Simulation summary

SrMg2Sb2 (space group P-3m1) by PET-OMAD-S (machine-learned potential) → c$_{44}$ 29.02 GPa, ν$_H$ 0.229, longitudinal sound speed in the polycrystalline material 4.112 km s⁻¹, transverse sound velocity v$_t$ of the polycrystalline aggregate 2.439 km s⁻¹, elastic-constant Debye temperature T$_D$ 260.2 K